Computed values

With MACE-MPA-0 (machine-learned potential), we obtain for Ga2InB2P5 (#160) a conventional cell volume (hexagonal axes, Z = 3) of 539.0 Å³ and a volume per atom of 17.96 Å³.
Calculations on NiCoFeMn (#160) with DFT (PBEsol) yield a conventional cell volume (hexagonal axes, Z = 3) of 124.3 Å³.
With SevenNet-l3i5 (machine-learned potential), we obtain for Sn2PbCaO6 (#99) a cell volume V of 140.4 Å³ and a number of atoms in the cell of 10.
With r²SCAN+U, we obtain for RhMnLaO4 (#4) a unit cell volume (Z = 8) of 697.2 Å³ and a volume per atom of 12.45 Å³.
With hybrid DFT (HSE06), we obtain for NaSi2N3 (Cmc21) a volume of the conventional unit cell (Z = 4) of 252.5 Å³ and a volume per atom of 10.52 Å³.
With PBE+D3(BJ), we obtain for rock-salt SnP a conventional cell volume of 167.8 Å³, a number of formula units Z of 4 and a volume per atom of 20.97 Å³.
With DFT (r2SCAN), we obtain for Zr2UC3 (#12) a unit cell volume of 331.9 Å³ and a number of formula units Z of 4.
With SCAN, we obtain for RuBa2N2 (#139) a volume of the conventional unit cell of 225.9 Å³ and a number of atoms in the cell of 10.